DFT results

NiBa2Po3O12 (R-3m, #166) was studied in DFT-r2SCAN, where its electronic density of states N(EF) with SO coupling equals 0.10 per eV per atom.